Simulation summary

## Dy3CuSiS7 (space group P63), calculated at 600 K
r2SCAN meta-GGA results
heat-carrier mean free path (median): 24 nm
median velocity of the phonons responsible for heat conduction: 2.4 km s⁻¹
median relaxation time of heat-carrying phonons: 7.4 ps